1. Ge2MoO6 (C2/c): r2SCAN+U abs(CQ) for Mo 4.14 MHz, maximum molybdenum nuclear quadrupole resonance (NQR) frequency 1.21 MHz
2. Mg(VxAl1−x)2O4 (x = 0.625) (I41/a), random-alloy phase: r2SCAN+U mean absolute spin magnetic moment within V atomic spheres 1.51 Bohr magnetons
3. ordered Sn0.5Ge0.5O2 (P2/c): HSE06+BSE refractive index n at 589 nm with electron-hole interaction 2.068
4. Ba2RhPd (R3m), +1.5% [1-100] uniaxial strain: DFT-PBEsol lowest Γ-point phonon frequency excluding acoustic modes (imaginary reported as negative) 49.77 1/cm
5. LiIrGe2O6 (R3): DFT-HSE06 bulk elastic modulus 194 GPa
6. InAl2B2As5(11-20) surface (R3m), film thickness 3.8 Å: BEEF-vdW (remark: doubtful: it includes the strain energy of another functional's geometry) specific surface energy 0.35 J m-2
7. SrCaPdAu (F-43m): DFT-r2SCAN plasma frequency 5.14 eV, square root of the mean-square Fermi velocity 6.66 ×10⁵ m/s, ρ0 × λ 13.9 ×10⁻¹⁶ Ω m²
8. KGeTaS5 (P-1): DFT-r2SCAN formation enthalpy -0.99 eV per atom
9. RbBi2 (Fd-3m): r2SCAN+rVV10 plasma frequency 6.54 eV, square root of the mean-square Fermi velocity 12.1 ×10⁵ m/s, ρ0 × λ 14.4 ×10⁻¹⁶ Ω m²
10. Mg16AgAl12 (R3m): DFT-r2SCAN mean atomic volume 19.5 A^3/atom
11. ThNCl (P4/nmm): DFT-r2SCAN density-of-states mass of conduction electrons 0.73 m₀, effective density of states in the conduction band at 300 K 1.6e+19 cm^-3, energy difference between the first and second conduction bands 0.97 eV, effective mass of holes 1.2 m₀, valence band DOS mass 6.1 m₀, 300 K effective density of valence-band states NV 3.8e+20 cm^-3
12. CaMgCu2Ga2 (P-3m1): DFT-r2SCAN bulk resistivity times mean free path along the axis where the product is largest 34.9 ×10⁻¹⁶ Ω m²